compound, symmetry, case, functional, root-mean-square displacement of Ge along one axis at 298 K by r2SCAN [Å]
monoclinic Sc9W11Ge4Si12, "Pm, #6", element: Ge, "r2SCAN, harmonic", 0.059